DFT results

- Zr18.18Al18.18O63.64 glass, vanadium atom occupying a Zr site, averaged over sites, EF = E_VBM, chemical potentials from bcc V and ω-Zr: r²SCAN (remark: the same calculation in HSE06 failed its lab check; a learned potential made the glass) defect formation energy E_f in the +1 charge state 2.27 eV, defect formation energy E_f in the 0 charge state 3.84 eV, defect formation energy E_f in the -1 charge state 6.21 eV, defect formation energy E_f in the -2 charge state 9.91 eV
- amorphous HfO2, C on O's site, mean over sites, Fermi level at the valence band's top, against graphite and O2 molecules: r²SCAN (remark: the same calculation in HSE06 failed its lab check; a learned potential made the glass) defect formation energy E_f in the +2 charge state 3.69 eV, defect formation energy E_f in the +1 charge state 5.74 eV, defect formation energy E_f in the 0 charge state 8.02 eV, defect formation energy E_f in the -1 charge state 10.56 eV, defect formation energy E_f in the -2 charge state 13.04 eV
- amorphous La2Si2O7, interstitial O, mean over sites, Fermi level at the valence band's top, against O2 molecules: r²SCAN (remark: the same calculation in HSE06 failed its lab check; a learned potential made the glass) defect formation energy E_f in the -1 charge state 1.87 eV, defect formation energy E_f in the -2 charge state 2.84 eV
- Al28.57Mg14.29O57.14 glass, Ag at an interstitial site, averaged over sites, Fermi level at the valence band maximum, referenced to fcc Ag: r²SCAN (remark: the same calculation in HSE06 failed its lab check; a learned potential made the glass) defect formation energy E_f in the +2 charge state 0.26 eV, defect formation energy E_f in the +1 charge state -0.03 eV, defect formation energy E_f in the 0 charge state 3.27 eV, defect formation energy E_f in the -1 charge state 6.39 eV